Within SevenNet-l3i5 (machine-learned potential), rhombohedral Ba2CoGa in R3m is found to have a unit-cell volume (hexagonal axes) of 433.3 Å³ and a number of formula units Z of 3. tetragonal YAgTe2 in P-421m was studied in r2SCAN+rVV10, where its unit-cell volume (8 atoms) equals 234.5 Å³ and its volume per atom equals 29.31 Å³. rhombohedral ScCuO2 was studied in SevenNet-0 (machine-learned potential), where its unit-cell volume (hexagonal axes) equals 156.6 Å³ and its number of formula units Z equals 3. Within r2SCAN+U, alpha-Cu2V2O7 is found to have a unit-cell volume of 1130 Å³ and a number of formula units Z of 8. Within PET-OMAD-S (machine-learned potential), tetragonal Nb8Cu3Ag in I4mm is found to have a unit-cell volume of 386.5 Å³ and a number of atoms in the cell of 24. Within r2SCAN meta-GGA, orthorhombic K2CdPb in Cmcm is found to have a unit-cell volume of 620.2 Å³, a number of formula units Z of 4 and a volume per atom of 38.76 Å³. Within DFT (PBEsol), rhombohedral In2S3 in R-3c is found to have a unit-cell volume (hexagonal axes, 30 atoms) of 656.3 Å³. Within r2SCAN meta-GGA, NaLi4Sc6Cr3O6(CO3)10 in P1 is found to have a unit-cell volume (Z = 1) of 617.4 Å³. Within r2SCAN meta-GGA, Zr2TaNi4Si4 in Imm2 is found to have a unit-cell volume (Z = 2) of 302.6 Å³. Fe2PdAl3 in P-3m1 was studied in HISS (remark: doubtful: a missing or small moment may come from starting with too little spin, or none), where its unit-cell volume equals 72.41 Å³ and its number of atoms in the cell equals 6. Within PET-MAD-S 1.6 (machine-learned potential), InZn in Pmmn is found to have a unit-cell volume (Z = 2) of 82.69 Å³ and a volume per atom of 20.67 Å³. BaCaTi2O6 in Pmm2 was studied in MACE-MPA-0 (machine-learned potential), where its unit-cell volume equals 131.6 Å³ and its number of atoms in the cell equals 10. Within r2SCAN meta-GGA, hexagonal LaAuAl in P-6m2 is found to have a unit-cell volume (Z = 1) of 72.98 Å³. stannite Ag2CdGeSe4 in I-42m was studied in HSE06 hybrid DFT, where its unit-cell volume (Z = 2) equals 426.4 Å³ and its volume per atom equals 26.65 Å³. L12 NpGa3 was studied in DFT-LDA, where its unit-cell volume equals 71.08 Å³ and its number of formula units Z equals 1. Within HSE12s, monoclinic RuAlO4 in P21/c (remark: doubtful) is found to have a unit-cell volume (12 atoms) of 114.0 Å³.